Simulation summary

1. orthorhombic Nb₁₂Sn₃Sb (Pmmm, no. 47): DFT (r2SCAN) interband ε2 (3 eV) 22, interband ε2 (5 eV) 9.0
2. Hf3Se4 (C2/m): DFT (r2SCAN) interband ε2 (3 eV) 5.6, interband ε2 (5 eV) 7.7
3. triclinic Zr₆PtO (P1̄, no. 2): DFT (r2SCAN) interband ε2 (3 eV) 15, interband ε2 (5 eV) 8.7
4. CaRh3Sn2 (P6mm): DFT (r2SCAN) interband ε2 (0.5 eV) 25, interband ε2 (0.75 eV) 13, interband ε2 (1 eV) 15, interband ε2 (1.25 eV) 23, interband ε2 (1.5 eV) 20, interband ε2 (2 eV) 12